First-principles data

crystal  symmetry  case  method  result
Ti2CuAl5  Pmmm  spin-orbit: if heavy  DFT (r2SCAN)  ρph(300 K) along the best-conducting direction (r2SCAN, SOC-corrected where applicable) 6.62 micro-ohm cm; ρ_max/ρ_min over directions (r2SCAN, SOC-corrected where applicable) 1.73; r2SCAN Ziman electron-phonon resistivity at 77 K, SOC-corrected where applicable 0.68 micro-ohm cm; d ln ρe-ph/dT at room temperature (r2SCAN, SOC-corrected where applicable) 0.412 % per K; electron Drude lifetime τD at room temperature from r2SCAN, with spin–orbit correction if any 27.4 fs; ħω_p (r2SCAN, incl. any SOC correction) 4.62 eV
ScNi2Ge  P63/mmc  -  DFT (r2SCAN)  ρph(300 K) along the best-conducting direction (r2SCAN, SOC-corrected where applicable) 11.58 micro-ohm cm